First-principles data

At the LDA level, magnesium orthosilicate (Mg2SiO4) (space group C2/m) shows a conventional cell volume (14 atoms) of 124.9 Å³ and a volume per atom of 8.924 Å³. According to PBEsol, Nb3Br8 (space group R-3m) has a conventional cell volume (hexagonal axes) of 1692 Å³ and a number of formula units Z of 6. According to revPBE+D3(BJ), MgHgS2 (magnesium mercury sulfide) (space group P4/mmm) has a conventional cell volume of 76.50 Å³ and a number of atoms in the cell of 4. At the r²SCAN+rVV10 level, NbLiSi2P4 (space group P63/mmc) shows a conventional cell volume of 282.7 Å³ and a number of formula units Z of 2. At the r²SCAN+rVV10 level, trigonal lithium hexafluorozirconate shows a conventional cell volume of 97.02 Å³, a number of formula units Z of 1 and a volume per atom of 10.78 Å³. At the HSE06 level, the Co-Ni-Al compound CoNi2Al3 (space group P-3m1) shows a conventional cell volume of 69.33 Å³, a number of atoms in the cell of 6 and a volume per atom of 11.56 Å³. At the MACE-MPA-0 (machine-learned potential) level, SrCu4Ge3 (strontium copper germanide) (space group P4/mmm) shows a conventional cell volume (8 atoms) of 141.6 Å³ and a volume per atom of 17.70 Å³. At the r²SCAN level, the La-Rh-In compound La12Rh6In (space group Im-3) shows a conventional cell volume of 1116 Å³ and a number of atoms in the cell of 38. At the r²SCAN level, La2Ni3PtAs4 (lanthanum nickel platinum arsenide) (space group P-4m2) shows a conventional cell volume (Z = 1) of 177.0 Å³ and a volume per atom of 17.70 Å³. According to r²SCAN, CsTi9Nb6N18 (cesium titanium niobium nitride) (space group P-31m) has a conventional cell volume (34 atoms) of 421.3 Å³ and a volume per atom of 12.39 Å³. At the r²SCAN level, Ni6Zn2B (nickel zinc boride) (space group P-3m1) shows a conventional cell volume (9 atoms) of 95.85 Å³. According to HISS+SOC, Ba2ScSbO6 (space group Fm-3m) has a conventional cell volume (Z = 4) of 544.3 Å³. According to r²SCAN, NaGd4S5 (sodium gadolinium sulfide) (space group Immm) has a conventional cell volume of 440.6 Å³ and a number of formula units Z of 2. At the rVV10 level, AlGa3Sn4S4 (aluminum gallium tin sulfide) (space group Pm) (remark: doubtful: the cell's symmetry or starting geometry may have kept it from a lower structure) shows a conventional cell volume of 308.6 Å³ and a number of formula units Z of 1. At the HISS level, the Ca-Hf-Ir compound CaHf2Ir2 (space group I4/mmm) shows a conventional cell volume of 219.4 Å³ and a number of atoms in the cell of 10. According to SOGGA, Ca4Ba2Se5S (space group C2) has a conventional cell volume (Z = 2) of 671.8 Å³. At the r²SCAN level, cubic TiS2 (space group Fd-3m) shows a conventional cell volume (Z = 16) of 945.0 Å³. According to r²SCAN, NiPt2Pd3Si3 (nickel platinum palladium silicide) (space group Amm2) has a conventional cell volume of 248.2 Å³, a number of formula units Z of 2 and a volume per atom of 13.79 Å³. At the mBEEF level, KClF (space group I4/mmm) shows a conventional cell volume (Z = 4) of 271.8 Å³. According to r²SCAN, the Tb-Au-Tl compound Tb2Au3Tl11 (space group P4/mmm) has a conventional cell volume (16 atoms) of 436.8 Å³. According to PBEsol, Ir12Sn3Ge (iridium tin germanide) (space group P-42m) has a conventional cell volume of 241.8 Å³, a number of formula units Z of 1 and a volume per atom of 15.11 Å³. At the rev-vdW-DF2 level, the Li-Pd-Ga compound Li2PdGa (space group F-43m) shows a conventional cell volume (Z = 4) of 224.9 Å³. At the PBEsol level, the Ti-Pd-Pt compound Ti6PdPt (space group Pm-3) shows a conventional cell volume (Z = 1) of 124.1 Å³. According to r²SCAN, PbTiO4 (lead titanium oxide) (space group P21/c) has a conventional cell volume of 145.0 Å³, a number of atoms in the cell of 12 and a volume per atom of 12.08 Å³. According to EAM (force field), NiAg2Cu4 (space group R3m) has a conventional cell volume (hexagonal axes, 21 atoms) of 285.8 Å³ and a volume per atom of 13.61 Å³. According to SevenNet-0 (machine-learned potential), Ca2LaTaO6 (space group Pmm2) has a conventional cell volume of 175.8 Å³ and a number of formula units Z of 1. At the PET-OMAD-S (machine-learned potential) level, Y3Sc2GaN6 (yttrium scandium gallium nitride) (space group Cmmm) shows a conventional cell volume of 304.7 Å³, a number of formula units Z of 2 and a volume per atom of 12.70 Å³. At the MACE-MPA-0 (machine-learned potential) level, Hg4PbSeTe4 (space group R3m) shows a conventional cell volume (hexagonal axes, 30 atoms) of 1138 Å³ and a volume per atom of 37.95 Å³. At the r²SCAN+rVV10 level, the Ni-Sn compound Ni3Sn (space group I4/mmm) shows a conventional cell volume of 99.40 Å³, a number of atoms in the cell of 8 and a volume per atom of 12.43 Å³. According to PET-OMat-S (machine-learned potential), Mo2RhNi (space group I4/mmm) has a conventional cell volume (8 atoms) of 111.7 Å³. At the r²SCAN level, In2GaPdIr2Ta3 (space group Amm2) shows a conventional cell volume of 301.3 Å³, a number of formula units Z of 2 and a volume per atom of 16.74 Å³. According to PBEsol, Y7HgZr8N16 (yttrium mercury zirconium nitride) (space group P-1) has a conventional cell volume of 412.5 Å³, a number of formula units Z of 1 and a volume per atom of 12.89 Å³.